orthorhombic Ni2Zr2Si3 [Cmcm] / r²SCAN / magnetization M: 0.00 μB per atom
orthorhombic strontium arsenide [Pnma], mobile electrons / r²SCAN + SOC / absolute Seebeck coefficient S(T = 900 K) at doping level N = 1e+18 cm⁻³: -674 uV/K / absolute Seebeck coefficient S(T = 900 K) at doping level N = 1e+19 cm⁻³: -486 uV/K / absolute Seebeck coefficient S(T = 900 K) at doping level N = 1e+20 cm⁻³: -300 uV/K / absolute Seebeck coefficient S(T = 900 K) at doping level N = 1e+21 cm⁻³: -137 uV/K
2H-tin disulfide, vacant S site / DD-RSH-CAM (remark: further charges may be stable) / transition level ε(2+/0) measured from the VBM: 1.76 eV / transition level ε(2+/0) measured down from the CBM: 1.03 eV
hexagonal ZrLa3P5 [P6_3/mcm] / r²SCAN / DOS at EF: 0.24 per eV per atom